DFT results

BaAg2Se2 (I4/mmm) by GGA-PBEsol -> lowest optical phonon at the zone centre (negative if imaginary) 54.17 cm⁻¹, mean linear thermal expansion coefficient at 300 K 23.31 10⁻⁶/K, thermal expansion coefficient across the c axis at 300 K 28.17 10⁻⁶/K, thermal expansion coefficient along the c axis at 300 K 13.59 10⁻⁶/K, mean Grüneisen parameter at 300 K 2.345, heat capacity at constant pressure at 300 K 128.30 J/(mol K)
La3SnC (Pm-3m) by r²SCAN -> energy above hull 0.0 meV/atom, cohesive energy 5.15 eV/atom, states at Fermi level 0.48 per eV per atom, unenhanced Sommerfeld coefficient 5.70 mJ/(mol K²), density 6.38 g/cm³, formation energy with spin-orbit coupling -0.618 eV/atom